DFT results

- monoclinic Ag$_3$FeOF$_4$ (No. 7): r²SCAN+U atomic volume 13.3 Å³ per atom
- Rb2Cd(CO3)2 (R-3m): r²SCAN modulus of rigidity (G) 14 GPa, Young's modulus 38 GPa
- zinc-blende aluminium phosphide, +0.8% uniaxial strain along [001]: GW (G0W0 from PBE) theoretical band gap 2.33 eV [measured: unstrained AlP (F-43m): band gap = 2.42 eV (298 K)]
- monoclinic lithium vanadium pyrophosphate (No. 4): r²SCAN+U crystal density 2.96 g cm⁻³, ΔE vs. competing phases -24 meV/atom
- tetragonal NaCu$_2$Sb$_2$ (No. 139): r²SCAN+rVV10 magnetization M 0.00 Bohr magnetons per atom
- LiBaBi (P63/mmc): PET-OMAD-S (machine-learned potential) (remark: without LO-TO splitting) top zone-centre optical mode 315 cm^-1
- Pt2Cu2Al (I4/mmm): PBE theoretical band gap 0.00 eV
- orthorhombic Ba$_2$Se$_3$S (No. 42): r²SCAN+rVV10 atomic volume 30.2 Å³ per atom